Calculations on Ta₄GaSiC₂ (P-6m2, No. 187) with r²SCAN yield a mean Bader atomic volume of tantalum of 13.2 Å^3, a mean Bader atomic volume of gallium of 18.7 Å^3, a mean Bader atomic volume of silicon of 17.6 Å^3 and a mean Bader atomic volume of carbon of 11.2 Å^3.

Calculations on C₃₆H₃₄O₄ (P-1, No. 2) with r2SCAN+rVV10 yield a mean Bader atomic volume of carbon of 9.6 Å^3, a mean Bader atomic volume of hydrogen of 6.6 Å^3 and a mean Bader atomic volume of oxygen of 15.9 Å^3.

With r²SCAN, we obtain for Sc3Zr3Al2 (Pmmm) a mean Bader atomic volume of scandium of 13.8 Å^3, a mean Bader atomic volume of zirconium of 23.4 Å^3 and a mean Bader atomic volume of aluminum of 28.9 Å^3.

With r²SCAN, we obtain for Ba₂AgAl₃Ge₄ (P-4m2, No. 115) a mean Bader atomic volume of barium of 25.8 Å^3, a mean Bader atomic volume of silver of 21.8 Å^3, a mean Bader atomic volume of aluminum of 12.0 Å^3 and a mean Bader atomic volume of germanium of 29.7 Å^3.

With r²SCAN, we obtain for HfNbV (Imma, No. 74) a mean Bader atomic volume of hafnium of 17.2 Å^3, a mean Bader atomic volume of niobium of 21.5 Å^3 and a mean Bader atomic volume of vanadium of 16.1 Å^3.

With r²SCAN, we obtain for Au5In3 (Cmcm) a mean Bader atomic volume of gold of 22.0 Å^3 and a mean Bader atomic volume of indium of 17.7 Å^3.

Calculations on NbFe₃B₂ (Cmmm, No. 65) with r²SCAN yield a mean Bader atomic volume of niobium of 13.6 Å^3, a mean Bader atomic volume of iron of 10.3 Å^3 and a mean Bader atomic volume of boron of 8.3 Å^3.

Calculations on LaRhZn11 (C2/m) with r²SCAN yield a mean Bader atomic volume of lanthanum of 21.7 Å^3, a mean Bader atomic volume of rhodium of 18.4 Å^3 and a mean Bader atomic volume of zinc of 14.9 Å^3.

Calculations on Hf₂W₃Si₄ (P2₁/c, No. 14) with r²SCAN yield a mean Bader atomic volume of hafnium of 13.5 Å^3, a mean Bader atomic volume of tungsten of 16.5 Å^3 and a mean Bader atomic volume of silicon of 15.5 Å^3.

Calculations on Sr₃Mg₄In₂ (C2/m, No. 12) with r²SCAN yield a mean Bader atomic volume of strontium of 22.8 Å^3, a mean Bader atomic volume of magnesium of 24.0 Å^3 and a mean Bader atomic volume of indium of 56.8 Å^3.

Calculations on La3Zn4Sn4 (C2/m) with r²SCAN yield a mean Bader atomic volume of lanthanum of 24.7 Å^3, a mean Bader atomic volume of zinc of 19.8 Å^3 and a mean Bader atomic volume of tin of 30.5 Å^3.

Calculations on BaSc₂Si₃O₁₀ (P2₁/m, No. 11) with r²SCAN yield a mean Bader atomic volume of barium of 24.0 Å^3, a mean Bader atomic volume of scandium of 8.8 Å^3, a mean Bader atomic volume of silicon of 2.8 Å^3 and a mean Bader atomic volume of oxygen of 14.9 Å^3.